Computed values

r2SCAN+rVV10 run on Br6Fr2GdNa in Fm-3m finished: absolute local spin moment on Gd including SOC = 6.94 μB, total spin magnetic moment with spin-orbit coupling = 6.97 μB per formula unit
hybrid DFT (HSE06) run on PdTl2Cl6 in Fm-3m, (110) surface, 13.7 Å film finished: surface electron affinity = 5.65 eV
r2SCAN+U run on MgNiPuO6 in C2/c finished: electron occupation of the 2p subshell per oxygen atom = 4.7, DOS-weighted average of E − E_VBM over occupied O 2p states = -2.72 eV
DFT (r2SCAN) run on BiO4Rb2Y in P2/m finished: hole effective mass m_h* at 2° from [100] = 0.47 m_e, m*_h,b = 1.4 m_e, effective mass of holes at 2° to the ab-plane normal = 3.0 m_e
DFT (r2SCAN) run on Mg4In3Bi in Pmma finished: ħω_p = 6.29 eV, root-mean-square Fermi velocity = 9.29 ×10⁵ m/s, ρ_0λ product = 12.3 ×10⁻¹⁶ Ω m², plasma frequency along the direction where it is lowest = 5.79 eV, Drude plasma energy (maximum over directions) = 6.54 eV, electrical resistivity times electron mean free path (ρ·λ) for transport along the best axis = 11.6 ×10⁻¹⁶ Ω m²
DFT (r2SCAN) run on C2Fe2Sr in I4/mmm finished: CIE 1976 lightness = 71, CIELAB red-green coordinate a* = 4, b* value = 11, chroma C* = 11
DFT (r2SCAN) run on Cu2GaPd4Sr in R-3m finished: volume-normalised absorption cross-section of a small spherical particle in water over 400–700 nm = 23 μm²/μm³, volume-normalised absorption cross-section of a small spherical particle in water over 700–1350 nm = 6.3 μm²/μm³
r2SCAN+D4 run on SbTe2 in P63mc finished: net magnetization = 0.00 μ_B/atom
r2SCAN+rVV10 with HSE06 band edges run on P-4m2 AlGaAs2(100) [zincblende (110)]/C2/c ZrMo2O8(001) heterostructure finished: valence-band offset (AlGaAs2 minus ZrMo2O8) = 3.84 eV, conduction-band offset (AlGaAs2 minus ZrMo2O8) = 1.26 eV
hybrid DFT (HSE06) run on monoclinic Cu2GeS3 in Cc finished: θ_Debye = 354 K; vs measured: Debye temperature = 254 K (300 K)
hybrid DFT (HSE06) run on Rb2S2SeV in C2/m finished: theoretical min. direct gap = 2.16 eV, theoretical electronic band gap E_g with SOC included = 1.98 eV
r2SCAN + SOC run on CrFe2C in Pnma finished: chromium orbital moment m_orb for S ∥ a = -0.011 μB, m_L(Fe) with spins along the c direction = 0.039 μB
r2SCAN+rVV10 run on Cl2I4TeTl2 in C2/m finished: ΔE_f = -0.61 eV per atom
DFT (r2SCAN) run on CGaTiV in P-6m2 finished: ħω_p = 2.93 eV, root-mean-square Fermi velocity = 2.95 ×10⁵ m/s, ρ_0λ product = 19.6 ×10⁻¹⁶ Ω m², plasma frequency along the direction where it is lowest = 2.29 eV, Drude plasma energy (maximum over directions) = 3.21 eV, electrical resistivity times electron mean free path (ρ·λ) for transport along the best axis = 17.9 ×10⁻¹⁶ Ω m²
DFT (r2SCAN) run on Al3HfZr12 in P4/mmm, neutral zirconium-site vacancy (site 1 of 5), supercell size: 32 atoms, reference: pure elements finished: formation energy E_f = 2.63 eV
DFT-PBEsol run on BiHfMg in P4/nmm finished: lowest zone-center optical phonon frequency (negative if imaginary) = 65.54 cm⁻¹
r2SCAN+U run on Ni2CoTeO6 in R3, at 600 K finished: lattice thermal conductivity κ_L = 5.1 W m-1 K-1, lattice thermal conductivity κ_l in the absence of isotopic disorder = 5.1 W m-1 K-1, phonon thermal conductivity κ_ph in grains of size 100 nm = 3.6 W m-1 K-1, thermal diffusivity of the lattice = 1.4 mm²/s, heat capacity at constant volume (C_v) = 3.63 MJ/(m³ K), anharmonic linewidth/frequency (heat-capacity-weighted, %) = 3.2
r2SCAN with the coupling to phonons run on LiCu2Si in Fm-3m, spin-orbit: if heavy finished: γ (r2SCAN, with SOC correction if any) = 2.61 mJ/(mol K²)
DFT (LDA) run on Ag3NaTe4Zr in P-43m finished: effective mass of electrons = 0.45 m_e
r2SCAN+rVV10 run on Pna21 MgSiN2(100) on Fd-3m Ge(100) finished: ideal work of separation (W_sep) = 1.63 J/m², minimum distance across the interface d_min = 1.89 Å, interfacial dipole = -0.31 eV
hybrid DFT (HSE06) run on monoclinic ZrO2 in P21/c, vacancy of Zr next to interstitial H (remark: the host may rearrange around v_Zr–H_i(+1); the host may rearrange around v_Zr(0); v_Zr can rearrange into a lower defect) finished: binding energy E_b ((V_Zr-H_i)[+] formed from V_Zr[0] + H_i[+], isolated defects minus complex) = 1.07 eV
DFT (r2SCAN) run on MnO4Pt in P-1 (remark: doubtful) finished: effective mass of electrons = 1.37 m_e
DFT (r2SCAN) run on Na5Tb4Si4O16F in I-4, at 300 K finished: lattice thermal conductivity κ_L = 1.7 W m-1 K-1, lattice thermal conductivity κ_l in the absence of isotopic disorder = 1.7 W m-1 K-1, phonon thermal conductivity κ_ph in grains of size 100 nm = 1.4 W m-1 K-1, thermal diffusivity of the lattice = 0.66 mm²/s, heat capacity at constant volume (C_v) = 2.54 MJ/(m³ K)
r2SCAN+rVV10 run on Pm-3m Ti3InN(100) on Fm-3m Cu(100) finished: ideal work of separation (W_sep) = 3.41 J/m², minimum distance across the interface d_min = 2.11 Å, contact potential difference Φ(Ti3InN) − Φ(Cu) = -0.99 eV
r2SCAN + SOC run on SrC2O2N2 in R3c, electrons finished: Seebeck coefficient at 300 K and a carrier concentration of 1e+18 cm⁻³ = -718 μV/K, Seebeck coefficient at 300 K and a carrier concentration of 1e+19 cm⁻³ = -519 μV/K, Seebeck coefficient at 300 K and a carrier concentration of 1e+20 cm⁻³ = -321 μV/K, Seebeck coefficient at 300 K and a carrier concentration of 1e+21 cm⁻³ = -124 μV/K
r2SCAN+rVV10 run on GdAg16In15Se16S16 in P2 (remark: the magnetic order is undecided) finished: net magnetization = 0.11 μ_B/atom
DFT (r2SCAN) run on AgCaSi3Yb in Fmmm finished: volume-normalised absorption cross-section of a small spherical particle in water over 400–700 nm = 12 μm²/μm³, volume-normalised absorption cross-section of a small spherical particle in water over 700–1350 nm = 6.0 μm²/μm³
r2SCAN+U run on Cr2O7Y2 in C2/m finished: ΔE_f = -2.88 eV per atom
r2SCAN+rVV10 run on NiTa4Te4 in Pbam finished: V_zz at the Ni nucleus = 6.64 ×10²¹ V/m², (V_xx − V_yy)/V_zz at the Ni site = 0.01, magnitude of the Ni quadrupole coupling constant = 26.0 MHz, highest-frequency Ni NQR line = 13.0 MHz
r2SCAN+rVV10 run on Bi3GePt2 in Pm finished: single-crystal elastic constant C46 = 1.5 GPa
DFT (r2SCAN) run on CoPtRh in I4mm finished: CIE 1976 lightness = 88, CIELAB red-green coordinate a* = 1, b* value = 3, chroma C* = 3
r2SCAN+U run on CrO3Sr in P4/mbm finished: theoretical bandgap = 0.52 eV